{"compound": "Al8 Fe1 La4 Ni4 Ru3", "space_group": "I-42m", "method": "DFT (PBEsol)", "unit-cell volume (40 atoms) [Å³]": 709.7, "volume per atom [Å³]": 17.74}
{"compound": "In2 P1 Sb1", "space_group": "R3m", "method": "PET-OMat-S (machine-learned potential)", "unit-cell volume (hexagonal axes) [Å³]": 376.3, "number of formula units Z": 3, "volume per atom [Å³]": 31.36}
{"compound": "Ag1 F4 Sc1", "space_group": "P4/mmm", "method": "r²SCAN+D3(BJ)-ATM", "unit-cell volume [Å³]": 75.25, "number of atoms in the cell": 6}
{"compound": "Rb1 Sn1 Te2", "space_group": "I4/mcm", "method": "r²SCAN+rVV10", "unit-cell volume (16 atoms) [Å³]": 578.1, "volume per atom [Å³]": 36.13}
{"compound": "Cu1 Ru2", "space_group": "P6₃/mmc", "method": "r²SCAN-L", "unit-cell volume (6 atoms) [Å³]": 80.78}
{"compound": "O12 Ru3 Tl2 U1", "space_group": "P1", "method": "DFT (r2SCAN)", "unit-cell volume [Å³]": 560.5, "number of atoms in the cell": 36, "volume per atom [Å³]": 15.57}
{"compound": "Al1 Cu1 Ir1 Nb1", "space_group": "P4/nmm", "method": "DFT (r2SCAN)", "unit-cell volume (8 atoms) [Å³]": 114.5, "volume per atom [Å³]": 14.32}
{"compound": "LiCoPO4", "space_group": "Pnma", "method": "r²SCAN+U", "unit-cell volume [Å³]": 283.6, "number of atoms in the cell": 28}
{"compound": "Cu2 Te1", "space_group": "P-3m1", "method": "DFT (r2SCAN)", "unit-cell volume [Å³]": 117.7, "number of atoms in the cell": 6}
{"compound": "RbCr2F6", "space_group": "C2/m", "method": "r²SCAN+U", "unit-cell volume (36 atoms) [Å³]": 559.4}
{"compound": "BaNiO3", "space_group": "Pm-3m", "method": "hybrid DFT (HSE06)", "remark": "doubtful", "unit-cell volume (Z = 1) [Å³]": 61.28}
{"compound": "La2 Ni1 S4", "space_group": "Fmmm", "method": "DFT (r2SCAN)", "unit-cell volume [Å³]": 603.7, "number of atoms in the cell": 28}
{"compound": "Cs2NaHgF6", "space_group": "Fm-3m", "method": "DFT (r2SCAN)", "unit-cell volume (Z = 4) [Å³]": 722.4, "volume per atom [Å³]": 18.06}
{"compound": "Gd2InSbO7", "space_group": "Imma", "method": "PBE+U", "unit-cell volume (Z = 4) [Å³]": 598.0}
{"compound": "HfTiFe4", "space_group": "F-43m", "method": "DFT (r2SCAN)", "unit-cell volume [Å³]": 333.4, "number of atoms in the cell": 24}
{"compound": "imiterite (Ag₂HgS₂)", "method": "DFT (PBEsol)", "unit-cell volume [Å³]": 197.0, "number of atoms in the cell": 10}
{"compound": "Au1 La1 Sn1", "space_group": "F-43m", "method": "DFT (r2SCAN)", "unit-cell volume [Å³]": 338.3, "number of formula units Z": 4}
{"compound": "At3 Br2 Tl5", "space_group": "C2/m", "method": "r²SCAN+rVV10", "unit-cell volume [Å³]": 805.8, "number of formula units Z": 2}
{"compound": "Cu3 Sb3 Sc2", "space_group": "Imm2", "method": "DFT (r2SCAN)", "unit-cell volume [Å³]": 342.1, "number of formula units Z": 2}
{"compound": "Bi1 Li1 Sr4 Te3", "space_group": "Pbcm", "method": "r²SCAN+rVV10", "unit-cell volume [Å³]": 1252, "number of formula units Z": 4}
{"compound": "Ba1 S2", "space_group": "Immm", "method": "hybrid DFT (HSE06)", "unit-cell volume [Å³]": 183.0, "number of formula units Z": 2}
{"compound": "Ca1 Ni6 Si4", "space_group": "P-6m2", "method": "DFT (r2SCAN)", "unit-cell volume (Z = 1) [Å³]": 137.2}
{"compound": "rock-salt TaC", "method": "DFT (r2SCAN)", "unit-cell volume [Å³]": 88.88, "number of formula units Z": 4}
{"compound": "rh-In₂O₃", "method": "SevenNet-0 (machine-learned potential)", "unit-cell volume (hexagonal axes) [Å³]": 398.6, "number of atoms in the cell": 30}